Computed values

## SrLuCuTe₃ [Cmcm, No. 63]
r2SCAN+rVV10 results
unit cell volume: 685.9 Å³
number of formula units Z: 4

## PdGaO₂ [R3̄m, No. 166]
r2SCAN results
unit cell volume (hexagonal axes, 12 atoms): 135.4 Å³